Simulation summary

Q: What does r2SCAN+D4 give for AgAuH2S2 (space group Cmme)?
A: The unit cell volume (Z = 4) is 449.8 Å³.

Task: estimate the r2SCAN result for ZrPoO4 (space group C2/c).
Answer: unit cell volume (24 atoms) 310.6 Å³

Task: estimate the r2SCAN result for TbB3O6 (space group Ibam).
Answer: unit cell volume (Z = 4) 394.0 Å³ and volume per atom 9.850 Å³

Q: What does r2SCAN give for Ni7SrSi3 (space group P4/nmm)?
A: The unit cell volume (Z = 2) is 303.6 Å³.

Task: estimate the rVV10 result for MoTe2 (space group P-6m2).
Answer: unit cell volume (Z = 1) 86.54 Å³

Q: What does r2SCAN+rVV10 give for AuNi2CsSe4 (space group Cmmm)?
A: The unit cell volume (Z = 2) is 443.7 Å³ and the volume per atom is 27.73 Å³.

Task: estimate the PBEsol result for Sr2VReO6 (space group Fm-3m).
Answer: unit cell volume 465.1 Å³ and number of atoms in the cell 40

Q: What does PBEsol give for Pt3Hf2 (space group I4/mmm)?
A: The unit cell volume (10 atoms) is 172.9 Å³ and the volume per atom is 17.29 Å³.

Task: estimate the PET-MAD-S 1.6 (machine-learned potential) result for hexagonal close-packed La.
Answer: unit cell volume 73.47 Å³ and number of atoms in the cell 2

Task: estimate the r2SCAN result for W2P (space group I4/mcm).
Answer: unit cell volume 169.1 Å³ and number of atoms in the cell 12

Q: What does MACE-MPA-0+D3(BJ) (machine-learned potential) give for Ta2LuLaN4O2 (space group Fmm2)?
A: The unit cell volume (Z = 4) is 502.1 Å³.

Task: estimate the PBE result for hexagonal close-packed Re.
Answer: unit cell volume (2 atoms) 29.87 Å³ and volume per atom 14.93 Å³

Task: estimate the r2SCAN+rVV10 result for Mg3Rb2GeP4 (space group C222).
Answer: unit cell volume (Z = 2) 503.4 Å³

Task: estimate the LDA result for GaCu2Fe (space group P4/mmm).
Answer: unit cell volume (Z = 1) 45.14 Å³ and volume per atom 11.29 Å³

Task: estimate the PET-OMat-S (machine-learned potential) result for Y2Ge3Si2 (space group C2/m).
Answer: unit cell volume (14 atoms) 282.5 Å³

Q: What does r2SCAN give for Y2ScCu4Ge4 (space group Immm)?
A: The unit cell volume (Z = 2) is 372.5 Å³.

Q: What does MACE-MPA-0 (machine-learned potential) give for Ni2SiGe (space group Pmc21)?
A: The unit cell volume (8 atoms) is 102.9 Å³.

Task: estimate the r2SCAN+rVV10 result for CsH2PO4 (space group P21).
Answer: unit cell volume (Z = 2) 225.3 Å³

Task: estimate the PET-MAD-S 1.6 (machine-learned potential) result for Ru2TiWO8 (space group P2/m).
Answer: unit cell volume 128.7 Å³, number of atoms in the cell 12 and volume per atom 10.72 Å³

Task: estimate the PBEsol result for Ag2PdPtFe6 (space group P4mm).
Answer: unit cell volume 132.8 Å³, number of formula units Z 1 and volume per atom 13.28 Å³

Task: estimate the PBEsol result for LiCaSr (space group P4/nmm).
Answer: unit cell volume 235.5 Å³, number of formula units Z 2 and volume per atom 39.26 Å³

Q: What does PBE+D3(BJ) give for simple cubic Sn?
A: The unit cell volume (1 atom) is 29.01 Å³ and the volume per atom is 29.01 Å³.

Task: estimate the BLYP result for MnGeAs2 (space group I-42d).
Answer: unit cell volume (16 atoms) 401.3 Å³

Task: estimate the PET-OMat-S (machine-learned potential) result for AlB3As4 (space group P-43m).
Answer: unit cell volume 131.0 Å³, number of atoms in the cell 8 and volume per atom 16.38 Å³

Q: What does r2SCAN give for Al2Ti2Zr (space group P4/mbm)?
A: The unit cell volume is 180.2 Å³, the number of formula units Z is 2 and the volume per atom is 18.02 Å³.

Task: estimate the vdW-DF2 result for Bi8Te3S9 (space group Pm).
Answer: unit cell volume 638.9 Å³ and number of formula units Z 1

Task: estimate the PBE result for BaSb2 (space group P21/m).
Answer: unit cell volume 218.2 Å³, number of formula units Z 2 and volume per atom 36.37 Å³

Q: What does PET-OMat-S (machine-learned potential) give for kesterite SnZnCu2S4?
A: The unit cell volume is 325.5 Å³, the number of atoms in the cell is 16 and the volume per atom is 20.34 Å³.

Q: What does PBE give for NiPtZr2Si4 (space group Pm)?
A: The unit cell volume is 122.1 Å³ and the number of atoms in the cell is 8.

Q: What does r2SCAN0 give for Fe2CoGa (space group F-43m)?
A: The unit cell volume (16 atoms) is 208.2 Å³ and the volume per atom is 13.01 Å³.

Q: What does r2SCAN+D3(BJ)-ATM give for Al2BiLaO6 (space group I4mm)?
A: The unit cell volume (20 atoms) is 217.5 Å³.

Q: What does r2SCAN give for Ga3P2As (space group Cm)?
A: The unit cell volume (24 atoms) is 505.2 Å³.